With r2SCAN, we obtain for rhombohedral barium metatitanate a unit-cell volume (hexagonal axes, 15 atoms) of 195.4 Å³. With r2SCAN, we obtain for Rb₃AuGe₄ (rubidium gold germanide) in No. 59 a unit-cell volume (Z = 2) of 532.6 Å³ and a volume per atom of 33.29 Å³. With r2SCAN, we obtain for the V-Fe-Zn compound V₃Fe₅Zn₂ in No. 139 a unit-cell volume (Z = 2) of 275.6 Å³. Calculations on La₃Rh₂Te₂ (lanthanum rhodium telluride) in No. 166 with PBE yield a unit-cell volume (hexagonal axes, 21 atoms) of 617.2 Å³. With r2SCAN, we obtain for RbB2AsO6 in Pna21 a unit-cell volume of 572.4 Å³ and a number of atoms in the cell of 40. With HSE06, we obtain for KLaPo₂ in No. 194 a unit-cell volume (Z = 2) of 335.0 Å³ and a volume per atom of 41.88 Å³. Calculations on the Rh-Ni-Ag-Ti compound RhNiAgTi₃ in No. 38 with BEEF-vdW yield a unit-cell volume of 185.3 Å³ and a number of atoms in the cell of 12. With r2SCAN+rVV10, we obtain for Ba3Re2O7 in I4/mmm a unit-cell volume (24 atoms) of 346.6 Å³ and a volume per atom of 14.44 Å³. Calculations on BeY₃PS₄ in No. 215 with LDA yield a unit-cell volume (9 atoms) of 190.8 Å³ and a volume per atom of 21.20 Å³. With PBE, we obtain for scandium monoarsenide (ScAs) in No. 216 a unit-cell volume of 228.7 Å³ and a number of atoms in the cell of 8. Calculations on GaB₂N₃ in No. 156 with rMS-RPBEl yield a unit-cell volume (6 atoms) of 46.48 Å³. Calculations on the W-Ni compound WNi in No. 166 with LDA yield a unit-cell volume (hexagonal axes, Z = 3) of 77.65 Å³. Calculations on Co4SiGe3 in R3 with PBEsol yield a unit-cell volume (hexagonal axes) of 279.2 Å³, a number of formula units Z of 3 and a volume per atom of 11.63 Å³. With r2SCAN, we obtain for strontium orthogermanate (Sr₂GeO₄) in No. 33 a unit-cell volume of 835.5 Å³, a number of formula units Z of 8 and a volume per atom of 14.92 Å³. Calculations on Tl2SnTe in I-42d with PBEsol yield a unit-cell volume of 613.2 Å³ and a number of atoms in the cell of 16. Calculations on FeCr(BO₃)₂ in No. 148 with r2SCAN yield a unit-cell volume (hexagonal axes) of 263.7 Å³, a number of atoms in the cell of 30 and a volume per atom of 8.790 Å³. Calculations on Cd₂Zn₅S₄Se₃ in No. 160 with Stillinger-Weber (force field) yield a unit-cell volume (hexagonal axes) of 939.6 Å³ and a number of atoms in the cell of 42. Calculations on BaFe2C2 in I4/mmm with PBEsol yield a unit-cell volume (10 atoms) of 134.6 Å³. Calculations on Cs₂PuB₂O₇ in No. 15 with r2SCAN yield a unit-cell volume (Z = 4) of 832.8 Å³. With PET-OMAD-S+D3(BJ) (machine-learned potential), we obtain for AlBrI2 in P-1 a unit-cell volume of 272.5 Å³, a number of formula units Z of 2 and a volume per atom of 34.07 Å³. With PET-OMat-S (machine-learned potential), we obtain for Cd₂STe in No. 160 a unit-cell volume (hexagonal axes) of 372.5 Å³ and a number of atoms in the cell of 12. Calculations on CaIr2O6 in P-31m with PBEsol (remark: doubtful) yield a unit-cell volume (9 atoms) of 114.1 Å³. Calculations on CrV3Sb2(PO4)6 in P1 with r2SCAN+U yield a unit-cell volume (36 atoms) of 467.6 Å³. Calculations on Ba₆TiO₈ (barium titanium oxide) in No. 225 with PBEsol yield a unit-cell volume (Z = 4) of 1175 Å³ and a volume per atom of 19.58 Å³. Calculations on the Y-Ir-Zn compound Y₂IrZn in No. 123 with PBEsol yield a unit-cell volume (4 atoms) of 82.53 Å³ and a volume per atom of 20.63 Å³. Calculations on the Sr-Ag-Mg compound Sr₆AgMg in No. 69 with MACE-MPA-0 (machine-learned potential) yield a unit-cell volume of 1423 Å³, a number of atoms in the cell of 32 and a volume per atom of 44.47 Å³. Calculations on Ba₂LaNbS₆ (barium lanthanum niobium sulfide) in No. 12 with PET-OMAD-S (machine-learned potential) yield a unit-cell volume of 525.9 Å³ and a number of atoms in the cell of 20. Calculations on the Ba-Ag-Zn compound BaAgZn₆ in No. 123 with PET-OMAD-S (machine-learned potential) yield a unit-cell volume (8 atoms) of 158.4 Å³. With PBEsol+D3(BJ), we obtain for CaCu2SiSe4 in I222 a unit-cell volume of 319.0 Å³ and a number of atoms in the cell of 16. With r2SCAN+rVV10, we obtain for K2TbErSe4 in P2/m a unit-cell volume of 226.1 Å³, a number of formula units Z of 1 and a volume per atom of 28.26 Å³. Calculations on the Ca-Ag-In compound Ca₃Ag₉In₂ in No. 71 with r2SCAN yield a unit-cell volume (28 atoms) of 617.4 Å³. Calculations on Nb₂V₃N₅ (niobium vanadium nitride) in No. 187 with PBEsol yield a unit-cell volume (10 atoms) of 93.12 Å³.